Calculated properties

At the DFT-HSE06 level, HfTiO4 (I41md) shows a minimum optical phonon frequency ω_min at the Γ point (imaginary modes negative) of 21.56 cm-1.
At the PET-OMat-S (machine-learned potential) level, SnB2TiS6 (R-3) shows a minimum optical phonon frequency ω_min at the Γ point (imaginary modes negative) of 37.29 cm-1.